DFT results

rhombohedral NiCu3O3 (R-3c, rhombohedral) | PBE+U | unit cell volume (hexagonal axes, Z = 12): 1059 Å³
tetragonal NiPt3 (P4/mmm, tetragonal) | GGA-PBEsol | unit cell volume: 55.84 Å³ | number of formula units Z: 1
tetragonal InZn2La2 (P4/mbm, tetragonal) | r²SCAN | unit cell volume: 255.9 Å³ | number of atoms in the cell: 10
NaTl-type lithium aluminide | LDA | unit cell volume: 245.2 Å³ | number of formula units Z: 8
monoclinic GeP (C2/m) | vdW-DF-cx | unit cell volume: 480.5 Å³ | number of formula units Z: 12 | volume per atom: 20.02 Å³
orthorhombic CoIr2W (Cmcm, orthorhombic) | GGA-PBEsol | unit cell volume (16 atoms): 213.7 Å³
SiAs2S5 (P21/c) | r²SCAN | unit cell volume (32 atoms): 829.8 Å³
tetragonal InV3 (P4/mmm, tetragonal) | MACE-MPA-0 (machine-learned potential) | unit cell volume (4 atoms): 61.44 Å³ | volume per atom: 15.36 Å³
rhombohedral ordered Sn0.375Si0.625 (R3, rhombohedral) | r²SCAN | unit cell volume (hexagonal axes): 548.2 Å³ | number of atoms in the cell: 24 | volume per atom: 22.84 Å³
NbFeB (P-62m) | GGA-PBE | unit cell volume (Z = 3): 99.63 Å³
betaII-trilithium vanadate | GGA-PBEsol | unit cell volume: 168.0 Å³ | number of atoms in the cell: 16
cubic rubidium calcium trifluoride | LDA+U | unit cell volume: 82.65 Å³ | number of formula units Z: 1
monoclinic Rb2Cs3H5 (C2/m, monoclinic) | r2SCAN+rVV10 | unit cell volume: 585.4 Å³ | number of formula units Z: 2
rhombohedral SnIn2Au3 (R32, rhombohedral) | r²SCAN | unit cell volume (hexagonal axes): 405.7 Å³ | number of formula units Z: 3 | volume per atom: 22.54 Å³
Sr2Bi2O5 (Pnma) | r²SCAN | unit cell volume (36 atoms): 682.6 Å³ | volume per atom: 18.96 Å³
tetragonal NiCs2O2 (I4/mmm, tetragonal) | r2SCAN50 | unit cell volume: 259.6 Å³ | number of formula units Z: 2
WAu5 (P-62m) | PET-OMAD-S (machine-learned potential) | unit cell volume (6 atoms): 99.24 Å³
trigonal ZrSiC2 (P3m1, trigonal) | PET-OMat-S+D3(BJ) (machine-learned potential) | unit cell volume (Z = 3): 157.8 Å³ | volume per atom: 13.15 Å³
CuTlSe2 (I-42d) | GGA-PBEsol | unit cell volume: 402.7 Å³ | number of formula units Z: 4
cubic ordered Al0.25In0.75N (Pm-3m, cubic) | MACE-MPA-0 (machine-learned potential) | unit cell volume: 95.94 Å³ | number of atoms in the cell: 8
tetragonal rutile stannic oxide | LDA | unit cell volume: 71.96 Å³ | number of formula units Z: 2
sphalerite (zinc(II) sulfide) | RPBE | unit cell volume: 167.2 Å³ | number of formula units Z: 4 | volume per atom: 20.90 Å³
In2Te5(I) (Cc) | r2SCAN+rVV10 | unit cell volume: 982.0 Å³ | number of formula units Z: 4
cubic AlPtIrLi (F-43m, cubic) | r²SCAN | unit cell volume (16 atoms): 205.9 Å³ | volume per atom: 12.87 Å³
tetragonal AgPt12Mn3 (P4/mmm, tetragonal) | r²SCAN | unit cell volume (Z = 1): 241.9 Å³
tetragonal Sn4Au3MgSr2 (P-4m2, tetragonal) | r²SCAN | unit cell volume (10 atoms): 253.1 Å³ | volume per atom: 25.31 Å³
tetragonal Ga2Al2Eu (I4/mmm, tetragonal) | GGA-PBE | unit cell volume: 203.0 Å³ | number of atoms in the cell: 10
ScAl3N4 (Pm) | GGA-PBE | unit cell volume: 92.54 Å³ | number of atoms in the cell: 8
InGa4PSb4 (R3m) | GGA-PBEsol | unit cell volume (hexagonal axes): 839.5 Å³ | number of formula units Z: 3
tetragonal Cd4CsAs3 (P4/mmm, tetragonal) | PET-MAD-S 1.6 (machine-learned potential) | unit cell volume: 224.3 Å³ | number of atoms in the cell: 8 | volume per atom: 28.04 Å³
GaTi2C MAX phase (P63/mmc, hexagonal) | SevenNet-0 (machine-learned potential) | unit cell volume (Z = 2): 110.4 Å³
hexagonal AuRbTe (P63/mmc, hexagonal) | PET-OMat-S (machine-learned potential) | unit cell volume: 211.9 Å³ | number of atoms in the cell: 6 | volume per atom: 35.32 Å³